PBEsol predicts that Sr3CaGe4 (space group Cm, monoclinic) has a longitudinal acoustic velocity (polycrystalline average) of 4.283 km s⁻¹, a polycrystalline transverse sound velocity of 2.569 km s⁻¹ and an elastic Debye temperature θD of 282.1 K. r2SCAN+SOC predicts that BaPtZn2 (space group R-3m, rhombohedral) has a formation energy of -0.57 eV atom⁻¹. r2SCAN+rVV10 predicts that VNi2Al (space group P4/mmm, tetragonal) (under biaxial strain of +1% in the (001) plane) has a volume of 11.7 A^3/atom. r2SCAN predicts that SrPtZn2 (space group R-3m, rhombohedral) has a density of states at the Fermi level with spin-orbit coupling of 0.45 per eV per atom. HSE06+D3 predicts that cubic Laves phase GdAl2 has a formation energy of -0.61 eV atom⁻¹. r2SCAN+U gives Ca3MnO4 (space group C2/m, monoclinic) a G of 74.4 GPa, an E-modulus of 186 GPa, a negative ratio of transverse to axial strain of 0.25, a volumetric mass density of 3.81 g/cm^3, a bulk modulus B of 125 GPa and a universal elastic anisotropy index of 0.03. HSE06 predicts that a film, in (001) orientation, of Au2Cu (approx. thickness 11 Å, Pd instead of the outermost Au) (remark: doubtful) has a work function of 4.98 eV. r2SCAN gives GdPd2In (space group Fm-3m, cubic) a dNN(Gd–Pd) of 2.94 Å and a dNN(Pd–In) of 2.94 Å. r2SCAN gives Sr3Pd4Al7 (space group C2/m, monoclinic) an elastic constant C11 of 112 GPa, an elastic constant C12 of 44.2 GPa, an elastic constant C13 of 35.6 GPa, an elastic constant C22 of 156 GPa, an elastic constant C23 of 35.3 GPa and an elastic constant C33 of 89.8 GPa. r2SCAN predicts that MgMnHfSe4 (space group Imma, orthorhombic) has a volume of 24.6 A^3/atom. r2SCAN gives ZrTi2Ni2Pd2As4 (space group Pm, monoclinic) a density of states at the Fermi level of 0.18 per eV per atom. r2SCAN+U predicts that Cu3Ru4O12 (space group Im-3, cubic) has a partial DOS of Cu 3d states at EF per eV and Cu atom of 0.029, a partial DOS of Ru 4d states at EF per eV and Ru atom of 0.77 and a partial DOS of O 2p states at EF per eV and O atom of 0.12. MVS predicts that Pb3Sn2Se2Te3 (space group C2/m, monoclinic) (remark: doubtful) has an average electron effective mass of 0.17 m₀. r2SCAN gives Ga6Al7 (space group C2/m, monoclinic) a colour parameter L* of 96, an a* value of 0.00, a CIELAB b* of 0.00 and a metric chroma C*ab of 0.00. HSE06 gives Cs2RuCl2F4 (space group Fmmm, orthorhombic) a calculated electronic band gap of 2.25 eV. r2SCAN with HSE06 band edges predicts that H at an interstitial site (H_i) in Cu2HgIn2S5 (space group Cm, monoclinic) (in the growth environment that most promotes this defect) has a formation energy at the VBM for charge state +1 of 0.71 eV, a formation energy at the VBM for charge state 0 of 1.45 eV and a formation energy at the VBM for charge state -1 of 2.63 eV. r2SCAN+rVV10 predicts that β-BeO2H2(001) on cubic BAs(110) has a work of separation of 0.99 J/m^2, a shortest distance across the interface of 1.52 Å and an interface dipole of -1.85 eV. r2SCAN+rVV10 gives BaZrBi2 (space group R-3m, rhombohedral) a real part of the dielectric constant at a wavelength of 633 nm of 5.0 and an imaginary part of the relative permittivity at 633 nm of 9.7. r2SCAN+SOC predicts that Co13Pt3 (space group P-6m2, hexagonal) has a μ₀M_spin of 1.60 T. r2SCAN predicts that Ca2MgAu6 (space group P-3m1, trigonal) has a worst-axis resistivity scaling figure of merit ρ0 × λ of 25.9 ×10⁻¹⁶ Ω m². PBEsol predicts that TiBi2FeO6 (space group R3, rhombohedral) has a magnetic moment of 0.40 μB per atom. r2SCAN+rVV10 with HSE06 band edges gives a film of orthorhombic AlGaN2(100) [wurtzite (11-20)] on α-Cr2O3(01-12) a VBO (AlGaN2 relative to Cr2O3) of 0.364 eV and a CBO (AlGaN2 relative to Cr2O3) of 0.208 eV. HSEsol predicts that a (100)-oriented Li2TlMnBr6 surface (space group P-1, triclinic) (film thickness 20.8 Å) has a maximum atom-resolved spin moment of 4.059 Bohr magnetons. r2SCAN+SOC gives Sc2S2ICl (space group Pmm2, orthorhombic) a valence-band spin splitting of 0.00 meV and a CB spin splitting of 4 meV. r2SCAN predicts that Y3PdO6 (space group R-3, rhombohedral) has an yttrium electric field gradient (Vzz) of 5.58 ×10²¹ V/m² and an EFG asymmetry parameter η at the Y site of 0.19. PET-OMAD-S (machine-learned potential) gives ZnRhTe (space group F-43m, cubic) (under biaxial strain of -1.2% in the (110) plane) a strain energy per atom of 1.591 meV atom⁻¹ and an average in-plane stress (tensile positive) of -1.150 GPa. r2SCAN predicts that stishovite (SiO2) (space group P42/mnm, tetragonal) has a formation energy of -2.92 eV atom⁻¹. Experimentally, it has a formation enthalpy of -3.0207 eV/atom (stishovite, 298 K). HSE06 predicts that CaHfPt2Sn (space group I-4m2, tetragonal) (constrained to the CaTiPt2Sn lattice) has a near-Fermi-level density of states (DOS, window half-width ≈ 0.2 eV) of 0.463 states/eV per atom. r2SCAN predicts that Tl3Au5S4 (space group R-3m, rhombohedral) has a formation energy of -0.22 eV atom⁻¹. r2SCAN predicts that Mg3Rh2Si3 (space group Pnma, orthorhombic) has a ħω_p of 2.90 eV, an rms Fermi velocity ⟨v_F²⟩^(1/2) of 3.74 ×10⁵ m/s, a figure of merit ρ0λ of 23.6 ×10⁻¹⁶ Ω m², a minimum plasma frequency of 2.63 eV, a max. plasma freq. of 3.15 eV and a ρλ along the most favorable axis of 21.0 ×10⁻¹⁶ Ω m². HSE06 predicts that a Ti substitutional on Hf (Ti_Hf) in non-crystalline Hf18.18La18.18O63.64 (remark: this method missed its lab check; a learned potential made the glass) has a SD of vertical charge transition level from E_VBM across defect sites (q: +1 → 0) of 0.30 eV, a SD of vertical charge transition level from E_VBM across defect sites (q: 0 → -1) of 0.23 eV and a SD of vertical charge transition level from E_VBM across defect sites (q: -1 → 0) of 0.16 eV. r2SCAN predicts that LaIrAuGe2 (space group P4/nmm, tetragonal) has a reflectance at 450 nm of 41 %, a reflectance at 550 nm of 43 %, a reflectance at 633 nm of 50 % and a reflectance at 650 nm of 52 %.